Calculated properties

| Formula | Space group | Functional | Result |
|---|---|---|---|
| spinel SnInCuS4 | Imma | HSE06 + SOC | undoped a-axis Seebeck coefficient at 900 K -352 μV/K; undoped b-axis Seebeck coefficient at 900 K -408 μV/K; intrinsic Seebeck coefficient along the c axis at 900 K -467 μV/K |
| tantalum monosulfide (TaS) | P63/mmc | optPBE-vdW | mean atomic volume 15.7 Å3/atom |
| Cu3Ca2Si5 | Ibam | r²SCAN | L* 77; CIELAB a* (+ red, − green) 0.00; b* (CIELAB color) -1; chroma C* 1 |
| rocksalt hafnium(III) nitride | Fm-3m | r²SCAN | mean onsite force constant of the hafnium atoms 218 N/m; mean onsite force constant of the nitrogen atoms 203 N/m |